monoclinic lead metaniobate (PbNb2O6) (No. 12) was studied in DFT (r2SCAN), where its unit cell volume equals 267.5 Å³ and its number of formula units Z equals 2.
Pd2SeTe (P-6m2) was studied in DFT-PBE, where its unit cell volume equals 81.75 Å³, its number of atoms in the cell equals 4 and its volume per atom equals 20.44 Å³.
Within DFT-PBE, tetragonal trizinc diantimonide (Zn3Sb2) (No. 137) is found to have a cell volume (40 atoms) of 1028 Å³ and a volume per atom of 25.71 Å³.
Within r2SCAN+U, monoclinic Cr3Mn2O12 (No. 14) is found to have a unit cell volume of 944.5 Å³ and a number of atoms in the cell of 68.
BiIn8Ga16Al7O48 (C2) was studied in HSEsol, where its volume of the conventional unit cell (Z = 2) equals 1765 Å³.
Within r2SCAN+D3(BJ), BaFBr (Pnma) is found to have a unit cell volume of 370.1 Å³ and a number of formula units Z of 4.
Within DFT (r2SCAN), Ni3Si (Pm-3m) is found to have a unit cell volume of 41.64 Å³, a number of formula units Z of 1 and a volume per atom of 10.41 Å³.
Within DFT-PBEsol, cubic molybdenum diselenide (MoSe2) (No. 205) is found to have a cell volume V (Z = 4) of 237.6 Å³.
Within PET-OMat-S (machine-learned potential), fluorite titanium dioxide (No. 225) is found to have a unit cell volume of 113.2 Å³ and a number of formula units Z of 4.
body-centered tetragonal zinc oxide was studied in PET-OMAD-S (machine-learned potential), where its unit-cell volume (8 atoms) equals 98.79 Å³.
Within SevenNet-0 (machine-learned potential), orthorhombic Al5Ti3 (No. 65) is found to have a unit cell volume (16 atoms) of 257.1 Å³.
Within r2SCAN+rVV10, tetragonal CaMgTe2Mo2O12 (No. 81) is found to have a volume of the unit cell (18 atoms) of 242.7 Å³ and a volume per atom of 13.48 Å³.
orthorhombic SrSbO2Cl (No. 63) was studied in r2SCAN+rVV10, where its volume of the conventional unit cell equals 368.2 Å³ and its number of atoms in the cell equals 20.
Within r2SCAN+rVV10, monoclinic C16H12Cl4N2 (No. 14) is found to have a cell volume V (Z = 2) of 773.2 Å³ and a volume per atom of 11.37 Å³.
orthorhombic Cd3SSe2 (No. 71) was studied in PET-MAD-S 1.6 (machine-learned potential), where its conventional cell volume equals 264.0 Å³ and its number of atoms in the cell equals 12.
Within PET-OMat-S (machine-learned potential), tetragonal NiCoHfSi2 (No. 119) is found to have a unit-cell volume of 134.4 Å³ and a number of formula units Z of 2.